{"compound": "orthorhombic BaCCo", "space_group": "No. 62", "method": "r2SCAN", "unit cell volume [Å³]": 232.3, "number of atoms in the cell": 12, "volume per atom [Å³]": 19.36}